DFT results

Sc4IrPt3 (Pmmm, orthorhombic)
functional: r2SCAN meta-GGA
mean Sc Bader volume: 9.9 Å^3
mean Ir Bader volume: 25.1 Å^3
mean Pt Bader volume: 24.9 Å^3

CsLiZnSe2 (I-4m2, tetragonal)
functional: PET-OMat-S (machine-learned potential)
lowest optical phonon frequency at Γ (imaginary shown as negative): 48.15 cm⁻¹

LaBiOSe2 (P4/nmm, tetragonal), free holes
functional: HSE06 + SOC
maximum S²σ/τ at room temperature: 19 ×10¹⁰ W/(m K² s)
maximum S²σ/τ at 600 K: 47 ×10¹⁰ W/(m K² s)
maximum S²σ/τ at 900 K: 78 ×10¹⁰ W/(m K² s)

Sr2ZnRuO6 (C2/m, monoclinic)
functional: r2SCAN meta-GGA
enthalpy of formation: -2.07 eV per atom

La3SnO6 (Cmc21, orthorhombic)
functional: r2SCAN meta-GGA
imaginary part of the interband dielectric function at 0.5 eV: 1.2
imaginary part of the interband dielectric function at 0.75 eV: 1.3
imaginary part of the interband dielectric function at 1 eV: 1.5
imaginary part of the interband dielectric function at 1.25 eV: 2.2
imaginary part of the interband dielectric function at 1.5 eV: 3.1
imaginary part of the interband dielectric function at 2 eV: 0.92

NbSn2S6 (R-3)
functional: r2SCAN+D3(BJ)
V/N: 22.5 Å³/atom

PbZnO2 (Pnma, orthorhombic), P = 8 GPa
functional: r2SCAN+SOC
computed lowest direct bandgap: 2.120 eV

LaYS3 (P21/m, monoclinic)
functional: r2SCAN meta-GGA
mean longitudinal optical phonon energy: 34 meV

2H-WSe2, interstitial Co, defect formation energy minimized over growth conditions
functional: r2SCAN+rVV10 with HSE06 band edges
formation energy at the VBM for charge state +2: 1.53 eV
formation energy at the VBM for charge state +1: 1.38 eV
formation energy at the VBM for charge state 0: 2.15 eV
formation energy at the VBM for charge state -1: 3.09 eV

LiMgBN2 (I-4m2, tetragonal)
functional: evGW@r2SCAN
computed lowest direct bandgap: 6.037 eV

Lu4Co2NiZn (R-3m, rhombohedral)
functional: HSE06 hybrid DFT
density of electronic states g(E) within roughly 0.2 eV on either side of the Fermi level: 0.563 states/eV per atom
arithmetic mean of the Voigt and Reuss shear moduli: 45.94 GPa
Young's modulus E in the Hill approximation: 118.6 GPa
C11: 159.3 GPa
C12: 65.76 GPa
C13: 58.45 GPa

Ag(111) on NiSi2(110) (fluorite structure)
functional: r2SCAN+rVV10
interface separation energy: 2.07 J/m2
min(W_sep, 2γ_metal): 2.07 J/m2
angle of contact: 48 degrees
vertical distance across the interface: 2.23 Å

SrSbF5 (Pbcm), holes
functional: HSE06 + SOC
thermopower at room temperature for a doping level of 1e+18 cm⁻³: 640 uV/K
thermopower at room temperature for a doping level of 1e+19 cm⁻³: 442 uV/K
thermopower at room temperature for a doping level of 1e+20 cm⁻³: 247 uV/K
thermopower at room temperature for a doping level of 1e+21 cm⁻³: 78 uV/K

Zr5AlC2 (P-6m2, hexagonal)
functional: SCAN
computed band gap Eg: 0.00 eV

MgB2Se3S (Cm, monoclinic)
functional: r2SCAN meta-GGA
electron band mass: 0.53 m_e

Ta3WTi2C6 (P-3m1, trigonal), -1% uniaxial strain parallel to [11-20]
functional: HSE06 hybrid DFT
density of electronic states g(E) within roughly 0.4 eV on either side of the Fermi level: 0.254 states/eV per atom
energy relative to the unstrained structure: 1.858 meV/atom
uniaxial stress σ (positive in tension): -5.644 GPa

Y4SnGeC (Cmcm, orthorhombic)
functional: r2SCAN meta-GGA
DOS(EF): 0.072 per eV per atom

amorphous La61Al39 oxynitride with 49% N
functional: r2SCAN+rVV10
remark: a learned potential made the glass
mass density (ρ): 5.36 g/cm³

K3NiO2 (P42/mnm)
functional: r2SCAN meta-GGA
T_MFA: 2.0 K
Curie-Weiss temperature θCW: 2.0 K

CaZn2As2 (P-3m1, trigonal)
functional: phonons at Γ and the response to a field (r2SCAN)
εs (AMSET input): 18.9
polar phonon effective energy ħω_eff: 30 meV

Ca11AlBi9 (Iba2)
functional: r2SCAN+rVV10
mean Ca Bader volume: 15.9 Å^3
mean Al Bader volume: 16.1 Å^3
mean Bi Bader volume: 50.9 Å^3

Sc3PbC (Pm-3m)
functional: r2SCAN meta-GGA
dω/dP of the highest-frequency phonon: 8.3 cm-1/GPa
Grüneisen parameter of the highest-frequency mode: 1.76
min. Grüneisen γ (modes ≥ 50 cm-1): 1.08
elastic bulk modulus: 104 GPa

CuScS2 (P3m1), S vacancy, site 1c at 2/3 1/3 0.14
functional: r2SCAN with HSE06 band edges
remark: further charges may be stable
(2+/0) thermodynamic transition level above the valence band edge: 0.66 eV
(2+/0) thermodynamic transition level below the conduction band edge: 1.23 eV

beta-NaBH4 (P42/nmc, tetragonal), Sr atom occupying a Na lattice site
functional: r2SCAN with HSE06 band edges
no-phonon line energy for hole trapping by the defect in charge state 0: 6.46 eV
dFC (hole capture, initial charge state 0): 0.56 eV
mean energy of the phonons coupled to hole capture by a centre of charge 0: 106 meV
lower bound on the electron–phonon coupling strength (Huang–Rhys S) for hole capture at defect charge 0: 5.3
classical activation energy for non-radiative capture of a hole by the defect with charge 0: 15.48 eV
luminescence peak if a centre of charge 0 captures a hole radiatively: 5.90 eV

Cs3OsCl7 (P4/mbm, tetragonal)
functional: r2SCAN+rVV10
Néel temperature TN: 11 K
T_MFA: 19 K
Curie-Weiss temperature θCW: -7.4 K
magnon bandwidth W: 6.3 meV
maximum spin wave speed c_max: 3.6 km s⁻¹
lowest magnon velocity: 1.7 km s⁻¹

Na2Ag2ThS4 (C2/m, monoclinic)
functional: r2SCAN shifted to the HSE06 gap
static refractive index n(0): 2.33
ion-clamped dielectric constant: 5.45
refractive index at 589 nm: 2.48
optical anisotropy Δn in the long-wavelength limit: 0.152
birefringence at 589 nm: 0.198
energy at which direct absorption first reaches 1 per micrometre: 2.86 eV

Ti5Ta (P-62m, hexagonal)
functional: r2SCAN meta-GGA
density of electronic states g(E) within roughly 0.2 eV on either side of the Fermi level: 1.351 states/eV per atom

cubic PbTe(100)/tetragonal BaSe3(001) interface
functional: r2SCAN+rVV10 with HSE06 band edges
valence band step from the substrate to the film: 1.37 eV

BaPdCuGe2 (I-4m2, tetragonal)
functional: r2SCAN meta-GGA
ρλ along the worst axis: 19.2 ×10⁻¹⁶ Ω m²

CoMn2S3 (Immm, orthorhombic)
functional: r2SCAN+rVV10
V/N: 16.2 Å³/atom

ordered Cs2NiTe2.5S0.5 (P1, triclinic), gap: HSE06, wavelength: 589, thickness: 500
functional: HSE06 (with r2SCAN's spin-orbit coupling added)
computed SOC-corrected band gap: 1.55 eV
computed band gap indirectness with SOC (E_dir − Eg): 0.02 eV

GdPtAs (P63/mmc)
functional: r2SCAN meta-GGA
remark: metallic, and in good metals electrons carry most of the heat
B/G: 2.49
longitudinal elastic wave velocity (vl): 3.99 km s⁻¹
S-wave velocity VS: 2.04 km s⁻¹
Debye sound velocity vD: 2.29 km s⁻¹
Debye temperature (ΘD): 248 K
minimum lattice thermal conductivity κ_min: 0.60 W/(m K)